Simulation summary

r²SCAN+U and HSE06 gives La4MgMo2O12 [P-1] an electronic permittivity of 4.44, an ionic permittivity of 21.5, a refractive index of 2.11, a birefringence of 0.059, a reflectance below the gap of 0.127 and an electronic polarisability of 33.1 Å³ per formula unit. HSE06 predicts that GaHfSbO6 [P42nm] has an electronic permittivity of 3.95, a refractive index of 1.99, a birefringence of 0.105, a reflectance below the gap of 0.109 and an electronic polarisability of 12.1 Å³ per formula unit.